DFT results

DyZn₂ [No. 74] by r²SCAN => EFG V_zz (Zn) 4.94 ×10²¹ V/m², EFG asymmetry (Zn) 0.03, absolute value of the nuclear quadrupole coupling constant of zinc 14.6 MHz, frequency of the uppermost Zn NQR line 4.37 MHz
Ca₅AuSi₂ [No. 140] by r²SCAN => EFG V_zz (Si) -2.42 ×10²¹ V/m², EFG asymmetry (Si) 0.68
K₂TlIrBr₆ [No. 148] by r2SCAN+rVV10 => EFG V_zz (Br) 40.3 ×10²¹ V/m², EFG asymmetry (Br) 0.01, absolute value of the nuclear quadrupole coupling constant of bromine 301 MHz, frequency of the uppermost Br NQR line 151 MHz
CeSeSI₂ [No. 12] by r2SCAN+rVV10 => EFG V_zz (I) -12.1 ×10²¹ V/m², EFG asymmetry (I) 0.80, absolute value of the nuclear quadrupole coupling constant of iodine 201 MHz, frequency of the uppermost I NQR line 54.9 MHz
Mg₄RhPtSi₂ [No. 187] by r²SCAN => EFG V_zz (Rh) 4.42 ×10²¹ V/m², EFG asymmetry (Rh) 0.00
Y₂NbRh₅Zn₂ [No. 127] by r²SCAN => EFG V_zz (Y) -3.78 ×10²¹ V/m², EFG asymmetry (Y) 0.58, EFG V_zz (Nb) -4.01 ×10²¹ V/m², EFG asymmetry (Nb) 0.00, absolute value of the nuclear quadrupole coupling constant of niobium 31.0 MHz, frequency of the uppermost Nb NQR line 5.17 MHz
AlMo₄Te₄Se₄ [No. 216] by r²SCAN => EFG V_zz (Al) 0.23 ×10²¹ V/m², EFG asymmetry (Al) 0.31, absolute value of the nuclear quadrupole coupling constant of aluminum 0.812 MHz, frequency of the uppermost Al NQR line 0.239 MHz, EFG V_zz (Mo) -2.64 ×10²¹ V/m², EFG asymmetry (Mo) 0.61
Ba2AgO2F [R-3m] by r²SCAN => EFG V_zz (O) 8.90 ×10²¹ V/m², EFG asymmetry (O) 0.00, absolute value of the nuclear quadrupole coupling constant of oxygen 5.51 MHz, frequency of the uppermost O NQR line 1.65 MHz, EFG V_zz (F) -1.21 ×10²¹ V/m², EFG asymmetry (F) 0.00
Ti₂RhPd [No. 123] by r²SCAN => EFG V_zz (Ti) 0.03 ×10²¹ V/m², EFG V_zz (Rh) 3.92 ×10²¹ V/m², EFG asymmetry (Rh) 0.00, EFG V_zz (Pd) 0.36 ×10²¹ V/m², EFG asymmetry (Pd) 0.00, absolute value of the nuclear quadrupole coupling constant of palladium 5.81 MHz
Mg3IrAg2In3 [P-62m] by r²SCAN => EFG V_zz (Mg) 1.35 ×10²¹ V/m², EFG asymmetry (Mg) 0.62, absolute value of the nuclear quadrupole coupling constant of magnesium 6.48 MHz, frequency of the uppermost Mg NQR line 1.83 MHz, EFG asymmetry (Ag) 0.00
SrSeS2 [C2/c] by r2SCAN+rVV10 => EFG V_zz (S) 25.4 ×10²¹ V/m², EFG asymmetry (S) 0.12, absolute value of the nuclear quadrupole coupling constant of sulfur 42.6 MHz, frequency of the uppermost S NQR line 21.3 MHz
LaNi2 [I41/amd] by r²SCAN => EFG V_zz (La) 5.30 ×10²¹ V/m², EFG asymmetry (La) 0.00, absolute value of the nuclear quadrupole coupling constant of lanthanum 26.4 MHz, frequency of the uppermost La NQR line 5.66 MHz, EFG V_zz (Ni) 1.21 ×10²¹ V/m², EFG asymmetry (Ni) 0.09
Mn₆C₂N [No. 162] by r²SCAN => EFG V_zz (N) 0.23 ×10²¹ V/m², EFG asymmetry (N) 0.00, absolute value of the nuclear quadrupole coupling constant of nitrogen 0.114 MHz, frequency of the uppermost N NQR line 0.085 MHz
NaYb2TaO6 [Pmn21] by r²SCAN => EFG V_zz (Na) -2.83 ×10²¹ V/m², EFG asymmetry (Na) 0.44, absolute value of the nuclear quadrupole coupling constant of sodium 7.11 MHz, frequency of the uppermost Na NQR line 3.67 MHz, EFG V_zz (Ta) -21.1 ×10²¹ V/m², EFG asymmetry (Ta) 0.23
ScIr4Zn8 [I4/mmm] by r²SCAN => EFG V_zz (Sc) 2.74 ×10²¹ V/m², EFG asymmetry (Sc) 0.00, absolute value of the nuclear quadrupole coupling constant of scandium 14.6 MHz, frequency of the uppermost Sc NQR line 3.12 MHz
YFe₃Ge₂ [No. 12] by r²SCAN => EFG V_zz (Y) -1.72 ×10²¹ V/m², EFG asymmetry (Y) 0.08
CaCdPb [No. 189] by r²SCAN => EFG V_zz (Ca) 1.52 ×10²¹ V/m², EFG asymmetry (Ca) 0.62, absolute value of the nuclear quadrupole coupling constant of calcium 1.50 MHz, frequency of the uppermost Ca NQR line 0.309 MHz, EFG V_zz (Cd) -2.85 ×10²¹ V/m², EFG asymmetry (Cd) 0.39
BaHg₄ [No. 139] by r²SCAN => EFG V_zz (Ba) -4.77 ×10²¹ V/m², EFG asymmetry (Ba) 0.00, absolute value of the nuclear quadrupole coupling constant of barium 27.2 MHz, frequency of the uppermost Ba NQR line 13.6 MHz
Ba2BiGa11O20 [Cm] by r²SCAN => EFG V_zz (Bi) -54.2 ×10²¹ V/m², EFG asymmetry (Bi) 0.10, absolute value of the nuclear quadrupole coupling constant of bismuth 553 MHz, frequency of the uppermost Bi NQR line 92.0 MHz
Sr₆AgAu₂N [No. 14] by r²SCAN => EFG V_zz (Ag) -1.43 ×10²¹ V/m², EFG V_zz (N) 1.05 ×10²¹ V/m², EFG asymmetry (N) 0.55, absolute value of the nuclear quadrupole coupling constant of nitrogen 0.520 MHz, frequency of the uppermost N NQR line 0.462 MHz
La₃CuGeSe₇ [No. 173] by r2SCAN+rVV10 => EFG V_zz (La) -7.62 ×10²¹ V/m², EFG asymmetry (La) 0.88, absolute value of the nuclear quadrupole coupling constant of lanthanum 38.0 MHz, frequency of the uppermost La NQR line 7.45 MHz, EFG V_zz (Cu) 6.88 ×10²¹ V/m², EFG asymmetry (Cu) 0.00
CdZnNi₂F₈ [No. 65] by r2SCAN+U => EFG V_zz (Ni) -2.21 ×10²¹ V/m², EFG asymmetry (Ni) 0.16, absolute value of the nuclear quadrupole coupling constant of nickel 8.68 MHz, frequency of the uppermost Ni NQR line 4.36 MHz
In₄Ga₅Bi [No. 59] by r²SCAN => EFG V_zz (Bi) 6.65 ×10²¹ V/m², EFG asymmetry (Bi) 0.14, absolute value of the nuclear quadrupole coupling constant of bismuth 67.9 MHz, frequency of the uppermost Bi NQR line 11.3 MHz
Ag₂ZnSnTe₃S [No. 8] by r2SCAN+rVV10 => EFG V_zz (Ag) -4.71 ×10²¹ V/m², EFG asymmetry (Ag) 0.47, EFG V_zz (Zn) -1.64 ×10²¹ V/m², EFG asymmetry (Zn) 0.46, absolute value of the nuclear quadrupole coupling constant of zinc 4.83 MHz, frequency of the uppermost Zn NQR line 1.39 MHz